- Zr2MnNi9 (P4/mmm): r2SCAN density of states at the Fermi level 0.40 per eV per atom
- MgNi2Sn2 (Pmmn): r2SCAN density of states at the Fermi level 0.38 per eV per atom
- AuY2B2 (Cmmm): r2SCAN density of states at the Fermi level 0.63 per eV per atom
- GaIn6Ag10 (P-31m): r2SCAN density of states at the Fermi level 0.27 per eV per atom
- Au2CaSb (Fm-3m): r2SCAN density of states at the Fermi level 0.48 per eV per atom
- Sn6Fe6Lu (P6/mmm): r2SCAN density of states at the Fermi level 0.42 per eV per atom
- Mn2K3I8 (R-3m): r2SCAN+U+rVV10 density of states at the Fermi level 0.53 per eV per atom
- Pd3La2As (Fmmm): r2SCAN density of states at the Fermi level 0.32 per eV per atom